Computed values

r2SCAN+rVV10 predicts that C10H16Br6In2P2 (space group #6) has an elastic constant (C44) of 4.7 GPa, an elastic constant (C55) of 7.1 GPa, an elastic constant (C66) of 2.5 GPa, an elastic constant (C15) of -1.1 GPa, an elastic constant (C25) of 0.5 GPa and an elastic constant (C35) of 1.3 GPa. HSE06 gives bismuth diselenide (space group #12) a calculated least direct gap of 0.82 eV, a calculated band gap with spin-orbit coupling of 0.33 eV and a calculated least direct gap with spin-orbit coupling of 0.69 eV. r2SCAN gives Ca2Cu4AuGe3 (space group #115) a reflectance (450 nm) of 49 %, a reflectance (550 nm) of 60 %, a reflectance (633 nm) of 68 % and a reflectance (650 nm) of 69 %. TPSS predicts that MgRhCuZn (space group #47) has a density of states within about 0.2 eV of the Fermi level of 0.274 states/eV per atom and a mean Fermi velocity of 6.644 10⁵ m/s. r2SCAN gives ScNbNi2Sn2 (space group R3m) a hole mass (in the ab plane) of 0.91 m_e and a hole mass (along c) of 11 m_e. r2SCAN with HSE06 band edges predicts that N on O's site in RbNa2BO3 (space group Pmmn) (site 4f at 0.54 0.25 0.66) (remark: further charges may be stable) has a zero phonon line (hole capture at charge -1) of 3.15 eV, a relaxation energy (hole capture at charge -1) of 0.97 eV, a mean phonon energy (hole capture at charge -1) of 89 meV, a lower bound on the Huang Rhys factor (hole capture at charge -1) of 10.8 and an emission peak if radiative (hole capture at charge -1) of 2.18 eV. r2SCAN with spin–orbit coupling predicts that electrons in NbRuP (space group Pnma) (remark: The undoped crystal's own electrons and holes change the coefficient by 10 μV/K or more up to 10²¹ per cm³ at 300 K, up to 10²¹ at 600 K and up to 10²¹ at 900 K, and the second set's often at heavier doping and lower temperature too. Those values hang on the overlap, and on giving electrons and holes the same relaxation time. r2SCAN can close a real gap. HSE06 gives these bands no gap) has a Seebeck coefficient at 600 K (doping 1e+18 per cm³) of -9 μV/K, a Seebeck coefficient at 600 K (doping 1e+19 per cm³) of -9 μV/K, a Seebeck coefficient at 600 K (doping 1e+20 per cm³) of -9 μV/K and a Seebeck coefficient at 600 K (doping 1e+21 per cm³) of -16 μV/K. r2SCAN gives the Mössbauer signal from 119Sn nuclei in La2Ni2Sn3 (space group #63) a mean isomer shift against CaSnO3 or SnO2 of 1.89 mm/s.